According to HSE06+D3(BJ), NbMo2Se4Te2 (#187) (remark: another spin order may be lower) has a total magnetic moment per formula unit of 0.80 μB.
According to mBEEF, FeNbO4 (Cmmm) (remark: not the ground state) has a total magnetic moment per formula unit of 5.00 μB.
According to r2SCAN, GaAl2Ge2As3 (#160) has a total magnetic moment per formula unit of 0.00 μB.
At the r2SCAN level, Sr3Cu5O10 (P-1) shows a total magnetic moment per formula unit of 0.00 μB.
At the r2SCAN level, MnPd2PtO6 (#65) (remark: another spin order may be lower) shows a total magnetic moment per formula unit of 4.67 μB.
According to r2SCAN, PbGeF8 (#84) has a total magnetic moment per formula unit of 0.00 μB.
According to HSE06, Na3CoO(CO3)2 (#2) (remark: the magnetic order is undecided) has a total magnetic moment per formula unit of 0.00 μB.
At the r2SCAN level, Dy2Pd2Ga (#15) (remark: 4f moments left out) shows a total magnetic moment per formula unit of 0.00 μB.
According to HSE06, LiBaLaWO6 (P31c) has a total magnetic moment per formula unit of 0.00 μB.
At the HSE06 level, RbCeS2 (#166) shows a total magnetic moment per formula unit of 1.0 μB.
At the r2SCAN level, La3Au4Si4 (P-4m2) shows a total magnetic moment per formula unit of 0.00 μB.
At the PBE+D3(BJ) level, VSn2S2Se4 (#12) (remark: another spin order may be lower) shows a total magnetic moment per formula unit of 1.07 μB.
At the r2SCAN+rVV10 level, Rb3Pb2NpTe6 (#12) shows a total magnetic moment per formula unit of 0.00 μB.
At the r2SCAN level, AcGaO (#11) shows a total magnetic moment per formula unit of 0.00 μB.
According to r2SCAN, NiPtCuGa (#47) has a total magnetic moment per formula unit of 0.00 μB.
At the PBEsol+SOC level, FeS (#187) (remark: not the ground state) shows a total magnetic moment per formula unit of 2.25 μB.